DFT results

Formula	Space group	Functional	Result
ZrFeP	P-62m, #189	r²SCAN	modulus of elasticity in shear 100 GPa; elastic modulus 251 GPa
WMo3	P4/mmm	r²SCAN	modulus of elasticity in shear 135 GPa; elastic modulus 349 GPa; Poisson's ratio 0.30; mass per unit volume 12.5 g/cm^3; bulk modulus (K) 285 GPa; universal anisotropy index (5G_V/GR + KV/KR − 6) 0.18
B1 yttrium monotelluride	-	r²SCAN	modulus of elasticity in shear 26 GPa; elastic modulus 69 GPa
Ca4Ni4Ga	C2/m, #12	r²SCAN	modulus of elasticity in shear 28.7 GPa; elastic modulus 73.9 GPa; Poisson's ratio 0.29; mass per unit volume 4.24 g/cm^3; bulk modulus (K) 56.5 GPa; universal anisotropy index (5G_V/GR + KV/KR − 6) 0.22
SmIr2Si2	P4/nmm, #129	r²SCAN	modulus of elasticity in shear 72.7 GPa; elastic modulus 194 GPa; Poisson's ratio 0.33; mass per unit volume 11.6 g/cm^3; bulk modulus (K) 190 GPa; universal anisotropy index (5G_V/GR + KV/KR − 6) 0.05
Sc3GeN	Cmcm, #63	r²SCAN	modulus of elasticity in shear 81.2 GPa; elastic modulus 197 GPa; Poisson's ratio 0.21; mass per unit volume 4.40 g/cm^3; bulk modulus (K) 113 GPa; universal anisotropy index (5G_V/GR + KV/KR − 6) 0.15
MnFeGe	Pmmn, #59	r²SCAN	modulus of elasticity in shear 61.1 GPa; elastic modulus 156 GPa; Poisson's ratio 0.28; mass per unit volume 7.37 g/cm^3; bulk modulus (K) 113 GPa; universal anisotropy index (5G_V/GR + KV/KR − 6) 0.93
Ir3Ge7	Im-3m, #229	r²SCAN	modulus of elasticity in shear 100 GPa; elastic modulus 249 GPa